Calculated properties

formula  space group  functional  remark  conventional cell volume (10 atoms) [Å³]
cesium manganese tribromide (CsMnBr3)  P6_3/mmc  PET-OMat-S (machine-learned potential)  not the ground state  350.5